Rb2PdCl3I [Amm2] by r²SCAN -> volume of the conventional unit cell (14 atoms) 490.3 Å³, volume per atom 35.02 Å³
HfPd<sub>2</sub>Zn [I4/mmm] by r²SCAN -> unit cell volume (Z = 2) 126.1 Å³
Sc4S3O4 [Amm2] by PBEsol -> cell volume V 303.6 Å³, number of formula units Z 2
In<sub>5</sub>GaN<sub>4</sub>Sb<sub>2</sub> [Pmm2] by LDA -> unit cell volume (12 atoms) 232.2 Å³
Sr<sub>2</sub>CdAuZn<sub>4</sub> [Pm] by r²SCAN -> unit-cell volume (Z = 1) 176.5 Å³
NbV<sub>4</sub>CrAu<sub>2</sub> [P-4m2] by r²SCAN -> unit cell volume (Z = 1) 121.8 Å³, volume per atom 15.22 Å³
CsLiRe2O8 [P-3] by r²SCAN+rVV10 -> volume of the unit cell 206.3 Å³, number of formula units Z 1, volume per atom 17.19 Å³
TiNiPt2Al2 [Amm2] by PET-OMat-S (machine-learned potential) -> volume of the conventional unit cell (Z = 2) 172.5 Å³, volume per atom 14.37 Å³
CaAl2Si2O7(OH)2·H2O [Cmcm] by rev-vdW-DF2 -> cell volume (76 atoms) 683.2 Å³, volume per atom 8.990 Å³
CoO (cobaltous oxide) [Cmc2<sub>1</sub>] by SevenNet-l3i5 (machine-learned potential) (remark: doubtful: it relaxed to a cell whose proportions differ from the given one's by over 8%) -> unit-cell volume 97.42 Å³, number of atoms in the cell 8, volume per atom 12.18 Å³
K<sub>4</sub>HgP<sub>2</sub> [R-3m] by PBEsol -> cell volume V (hexagonal axes, Z = 3) 732.4 Å³, volume per atom 34.88 Å³
InB<sub>2</sub>NAsP [Pm] by PBEsol -> cell volume V 164.2 Å³, number of formula units Z 2
Sr2ZnO3 [Immm] by r²SCAN -> unit-cell volume 179.0 Å³, number of atoms in the cell 12, volume per atom 14.92 Å³
marcasite-type RuAs2 [Pnnm] by BLYP -> cell volume (6 atoms) 109.6 Å³, volume per atom 18.27 Å³
Na<sub>3</sub>AgI<sub>4</sub> [P-43m] by PBEsol -> cell volume (Z = 1) 328.8 Å³, volume per atom 41.10 Å³
KBaSb [F-43m] by CAM-B3LYP -> unit-cell volume 564.8 Å³, number of formula units Z 4
YbAuSb [F-43m] by r²SCAN -> cell volume V 305.3 Å³, number of formula units Z 4, volume per atom 25.44 Å³
Na<sub>2</sub>BeGeCl<sub>6</sub> [R3] by r²SCAN+rVV10 -> unit cell volume (hexagonal axes, Z = 3) 729.9 Å³, volume per atom 24.33 Å³
BaMn<sub>2</sub>SbAs [I4mm] by r²SCAN -> unit cell volume 256.9 Å³, number of atoms in the cell 10
Li<sub>3</sub>NdPm<sub>2</sub>Te<sub>6</sub> [C2/m] by r²SCAN+rVV10 -> unit-cell volume (24 atoms) 716.6 Å³
Ti<sub>2</sub>NS<sub>2</sub>I [P2<sub>1</sub>/m] by optB86b-vdW -> conventional cell volume 247.7 Å³, number of formula units Z 2
Cu<sub>2</sub>CdGeS<sub>3</sub>Se [Cm] by PET-OMAD-S (machine-learned potential) -> conventional cell volume (Z = 2) 321.4 Å³, volume per atom 20.09 Å³
LiBO2 [I-42d] by PBEsol -> unit cell volume (16 atoms) 114.8 Å³, volume per atom 7.174 Å³
TiPd<sub>2</sub>Sn [P4/mmm] by PBEsol -> unit cell volume (Z = 1) 66.60 Å³